DFT results

1. monoclinic Cd3In2F8 (C2/m): r2SCAN+rVV10 calculated direct band gap 2.07 eV
2. tetragonal Sr4SbAsO (I4mm): r2SCAN+rVV10 and r2SCAN second-order elastic constant C11 98.4 GPa, second-order elastic constant C12 24.9 GPa, second-order elastic constant C13 25.4 GPa, second-order elastic constant C33 76.7 GPa, second-order elastic constant C44 28.9 GPa, second-order elastic constant C66 34.8 GPa